Simulation summary

r²SCAN predicts that cesium lithium gallium sulfide (Cs2Li3GaS4) (space group Ibam) has a nearest-neighbour Ga–S distance of 2.30 Å, a nearest-neighbour Li–S distance of 2.45 Å and a nearest-neighbour Cs–S distance of 3.62 Å.
r²SCAN gives Y3Sc2Zn3 (space group Immm) an Im ε_inter at ħω = 3 eV of 12 and an Im ε_inter at ħω = 5 eV of 4.8.
HISS+SOC gives TiTa2Mn (space group P4/mmm) a D(E) averaged from about 0.2 eV below to about 0.2 eV above E_F of 0.580 states/eV per atom and an average v_F of 4.686 10⁵ m/s.
HSE predicts that sodium vanadium oxide (Na4V2O7) (space group C2/m) has a computed smallest valence-to-conduction band separation at the same k-point of 5.01 eV and a computed E_gap with SO coupling of 4.91 eV.
r²SCAN+U+rVV10 gives WRbOBr4 (space group C2/m) an average electron effective mass of 2.40 mₑ.
r²SCAN predicts that Ga2TeSe2 (space group I4_1md) has a ΔE for loss of solid elemental Se of 0.83 eV per Se atom and a mass fraction released as Se in the first step of 18.6 %.
r²SCAN+rVV10 gives BaAl2Se4 (space group I4/m) a modulus of the aluminum nuclear quadrupole coupling e²Qq/h of 1.42 MHz, a highest Al NQR frequency of 0.427 MHz, a selenium electric field gradient (V_zz) of -12.6 ×10²¹ V/m² and an EFG asymmetry (Se) of 0.02.
HSE predicts that yttrium iron oxide (YFe2O4) (space group P-1) has a computed smallest valence-to-conduction band separation at the same k-point of 1.85 eV.